| Compound | Symmetry | System | Functional | Average volume per atom [Å3/atom] |
|---|---|---|---|---|
| NbNiB2 | Pnma | no spin | GGA-PBE | 10.0 |
| epsilon-iron monosilicide | - | external pressure of 16 GPa | DFT-LDA | 9.9 |
| Ba2AlTaO6 | Fm-3m | - | DFT-LDA | 12.3 |
| K₃BaSbTe | P6̄m2 | - | r²SCAN | 38.5 |